DFT results

With r²SCAN, we obtain for Tl2SeCl2Br4 (I4/m) (remark: doubtful) a hole effective mass m<sub>h</sub>* harmonically averaged over directions of 1.073 m_0.
Calculations on monoclinic Ba<sub>2</sub>BiTaO<sub>6</sub> with PBEsol yield a Debye temperature derived from elastic moduli of 317.3 K.
Calculations on amorphous ZrHfSiON (19.8 at.% Zr, 11.9 at.% Hf, 5.6 at.% Si, 38.9 at.% O and 23.8 at.% N) with r²SCAN+rVV10 (remark: a learned potential made the glass) yield a minimum thermal conductivity κ<sub>min</sub> at 300 K from the Cahill model of 1.0 W/(m·K), a Cahill minimum lattice thermal conductivity κ<sub>min</sub> at high temperature of 1.1 W/(m·K), a v<sub>L</sub> of 5.40 km s⁻¹ and a S-wave velocity of 2.86 km s⁻¹.
With r²SCAN+rVV10, we obtain for orthorhombic ZrSe<sub>2</sub>Cl<sub>12</sub> (No. 43) an energy above hull (E<sub>hull</sub>) of 0.0 meV atom⁻¹, a cohesive energy E<sub>c</sub> of 2.89 eV/atom and a mass per unit volume of 2.83 g/cc.
With r²SCAN+U+rVV10, we obtain for rhombohedral CrI<sub>3</sub> (No. 148) (calculated at 300 K) a 50% quantile of the κ<sub>L</sub>-weighted phonon frequency distribution of 33 cm⁻¹ and a 90% quantile of the κ<sub>L</sub>-weighted phonon frequency distribution of 85 cm⁻¹.
Calculations on substitutional Te on the Sb site complexed with H in an interstitial position in GaSb-I with HSE06 (remark: the host may rearrange around Te_Sb–H_i(0); the host may rearrange around H_i(-1)) yield a pair binding energy (E<sub>F</sub> at the CBM, positive means attraction) of 0.73 eV.
With r²SCAN+rVV10, we obtain for a film of rhombohedral Sb<sub>2</sub>Te<sub>3</sub>(0001) on cubic La<sub>2</sub>Hf<sub>2</sub>O<sub>7</sub>(110) a work of separation (WoS) of 0.27 J m⁻², a shortest distance across the interface of 3.20 Å and an interfacial dipole shift of -0.02 eV.
With r²SCAN, we obtain for magnetoplumbite-type SrAl<sub>12</sub>O<sub>19</sub>(10-12) surface (outermost layer O (out of AlO), subsurface half a layer of Al, AlO, O, 3 Al, Al<sub>2</sub>O<sub>8</sub>, O, 5 O, Sr, Al (out of AlO) and Al<sub>3</sub>O<sub>2</sub>) an energy of filled surface states above the top of the valence band of 1.83 eV, an E<sub>CBM</sub> − E<sub>SS</sub> (lowest unoccupied surface state) of 2.03 eV and an isotropic surface stress f (tensile positive) of 0.5 N/m.